formula & symmetry & theory & result \\
\hline
Ba2Sr2Nb2O9 & #176 & r2SCANh & conventional cell volume 485.7 Å³; number of atoms in the cell 30 \\
hexagonal CdTe & - & DFT-LDA & conventional cell volume 132.8 Å³; number of atoms in the cell 4 \\
MgScTa & #107 & LAK & conventional cell volume (Z = 2) 129.0 Å³; volume per atom 21.51 Å³ \\
skutterudite EuOs4Sb12 & - & r2SCAN+D4 & conventional cell volume 815.0 Å³; number of atoms in the cell 34 \\
Cs3K3Te2SSe3 & #146 & r²SCAN & conventional cell volume (hexagonal axes) 1541 Å³; number of atoms in the cell 36; volume per atom 42.81 Å³ \\
AlCrSbO6 & #102 & r2SCAN+U & conventional cell volume (Z = 2) 179.1 Å³ \\
MgZr3 & #139 & r²SCAN & conventional cell volume (Z = 2) 180.1 Å³; volume per atom 22.51 Å³ \\
BaPbAl4O8 & #6 & SevenNet-l3i5 (machine-learned potential) & conventional cell volume 212.0 Å³; number of formula units Z 1 \\
In3SnI5 & #14 & r2SCAN+rVV10 & conventional cell volume 1345 Å³; number of formula units Z 4 \\
SrRuFeO6 & #149 & r2SCAN+rVV10 & conventional cell volume (Z = 1) 116.5 Å³ \\
Si2CGe & R3m & PET-OMat-S (machine-learned potential) & conventional cell volume (hexagonal axes) 184.1 Å³; number of atoms in the cell 12; volume per atom 15.34 Å³ \\
AgZnN & P63/mmc & PBE+D3(BJ) & conventional cell volume 80.78 Å³; number of atoms in the cell 6 \\